Calculated properties

Ge7Si25 (P1, #1) by r2SCAN → conduction-band effective mass 0.36 m₀
Tl2Np2ZrSe6 (C2/m, #12) by r2SCAN+rVV10 → average net Bader charge per Tl atom 0.59 e, average net Bader charge per Np atom 1.78 e, average net Bader charge per Zr atom 2.02 e, average net Bader charge per Se atom -1.13 e
Fe2Pd6Sb (Fmmm, #69) by r2SCAN → Fe spin moment magnitude (with SOC) 3.46 μ_B
a-AlTiOx (Al:Ti = 90:10) by r2SCAN (remark: a learned potential made the glass) → static dielectric constant 10.170
C14H15ClN4O (P-1) by r2SCAN+rVV10 → average atomic basin volume of carbon from Bader analysis 9.3 Å³, average atomic basin volume of hydrogen from Bader analysis 6.0 Å³, average atomic basin volume of oxygen from Bader analysis 17.5 Å³, average atomic basin volume of nitrogen from Bader analysis 14.0 Å³, average atomic basin volume of chlorine from Bader analysis 30.1 Å³
YNiPuO6 (P-31c, #163) by r2SCAN+U → Vzz at the O nucleus 4.42 ×10²¹ V/m², (Vxx − Vyy)/Vzz at the O site 0.99, O quadrupolar coupling constant CQ (absolute value) 2.73 MHz, O NQR frequency ν_NQR (highest line) 0.725 MHz
OsCl6 (P-31m, #162) by HSE06 → theoretical E_gap 0.00 eV
Sn5C3Ge2 (P3m1, #156) by SCAN → density of states N(E) averaged over approximately EF ± 0.2 eV 0.161 states/eV per atom
(110)-oriented Gd3Sn7 surface (Cmmm, #65), top layer a half-occupied layer of Sn, then Sn and Gd by r2SCAN → surface energy γ 0.82 J/m^2
MoPt (Pmma), +1% uniaxial strain along [001], other dimensions held by r2SCAN → density of states N(E) averaged over approximately EF ± 0.2 eV 0.652 states/eV per atom, mean carrier speed at the Fermi energy 4.047 10⁵ m/s, E_strained − E_unstrained 2.223 meV atom⁻¹, uniaxial tensile stress (negative in compression) 4.830 GPa
LaI2Cl (Cmcm, #63) by r2SCAN+rVV10 → electron occupation of the 5d subshell per lanthanum atom 1.7, electron occupation of the 4f subshell per lanthanum atom 0.2, VBM-referenced center of mass of the occupied La 4f partial DOS -1.46 eV, electron occupation of the 5p subshell per iodine atom 5.3, VBM-referenced center of mass of the occupied I 5p partial DOS -1.43 eV, electron occupation of the 3p subshell per chlorine atom 5.4
Cs2YbIBrCl2 (I4mm, #107) by r2SCAN+rVV10 → electron effective mass mn* (density of states) 0.35 m₀, Nc at 300 K 5.2e+18 cm^-3, energy separation to the next conduction band 0.19 eV, hole mass 49 m₀, hole density-of-states effective mass 35 m₀, NV (300 K) 5.3e+21 cm^-3
ScW2Ge (P42/n, #86) by r2SCAN → formation energy -0.06 eV atom⁻¹
Na3SmBr6 (R-3, #148), Sm_Na, 6c position, (x, y, z) = (0, 0, 0.31) by r2SCAN+rVV10 with HSE06 band edges → full width at half maximum of the emission band at 300 K for hole capture at charge +1 0.53 eV
Cs2AgNbSe4 (Fddd) by r2SCAN+rVV10 → theoretical Eg^dir 2.22 eV
ScNbSi2O8 (I-4m2, #119) by r2SCAN → conduction-band effective mass 2.60 m₀
La6PTe5 (C2/m, #12) by r2SCAN+rVV10 (remark: metallic, and in good metals electrons carry most of the heat) → bulk-to-shear modulus ratio 2.04, longitudinal speed of sound 3.98 km s⁻¹, vt 2.16 km s⁻¹, average elastic wave velocity vm 2.41 km s⁻¹, TD 225 K, minimal lattice thermal conductivity (k_min) 0.45 W/(m·K)
A-site-ordered perovskite PrCu3Ru4O12 by HSE06 (remark: 4f levels left out) → theoretical E_gap 0.00 eV
YGaI (P-3m1), electrons by HSE06+SOC → 600 K Seebeck coefficient when doped to 1e+18 carriers per cubic centimeter -78 uV/K, 600 K Seebeck coefficient when doped to 1e+19 carriers per cubic centimeter -79 uV/K, 600 K Seebeck coefficient when doped to 1e+20 carriers per cubic centimeter -81 uV/K, 600 K Seebeck coefficient when doped to 1e+21 carriers per cubic centimeter -51 uV/K
Rh2PdZn4 (I4/mmm) by r2SCAN → shear modulus μ 71.1 GPa, elastic modulus (E) 185 GPa, Poisson's ratio 0.30, ρ 9.16 g/cm3, incompressibility K 154 GPa, elastic anisotropy index Aᵁ 0.46
Ge3O4(AsO4) (P-4) by r2SCAN → ρ 3.50 g/cm3, E_hull (compound itself excluded from the hull) 214 meV atom⁻¹, cohesive energy Ec 4.53 eV atom⁻¹
scheelite-type sodium technetate(VII), electron carriers by r2SCAN+SOC → peak thermoelectric power factor per relaxation time at 300 K 6.7 ×10¹⁰ W/(m K² s), peak thermoelectric power factor per relaxation time at 600 K 14 ×10¹⁰ W/(m K² s), peak thermoelectric power factor per relaxation time at 900 K 18 ×10¹⁰ W/(m K² s)
Hf5Si3 on top of Si(100), with segregated S by r2SCAN with HSE06 band edges (remark: this method failed its lab check) → electron injection barrier 0.29 eV, hole injection barrier 0.83 eV
Pnma LaCrO3(100) on Fd-3m Si(110), fit 2 by r2SCAN+rVV10 → interface separation energy 2.17 J/m^2, shortest nearest-neighbor distance across the interface 1.72 Å, interfacial dipole shift -1.34 eV